TlSe-type In0.5Ga0.5Te
functional: r²SCAN+rVV10
calculated band-gap energy: 0.00 eV